First-principles data

We ran r²SCAN+D3(BJ)-ATM on C₂₈H₂₂O₂S₄ in P2₁/c, No. 14 and found that its volume of the unit cell (Z = 2) is 1196 Å³ and its volume per atom is 10.68 Å³.
When InTeS in P21/c is calculated with r²SCAN+rVV10, the unit-cell volume is 331.3 Å³ and the number of formula units Z is 4.
When BaSrBiSbO6 in Cm is calculated with HSE06 hybrid DFT, the unit cell volume is 304.0 Å³ and the number of atoms in the cell is 20.
We ran PET-OMat-S (machine-learned potential) on NbMnNiGa in F-43m, No. 216 and found that its unit cell volume is 216.3 Å³ and its number of formula units Z is 4.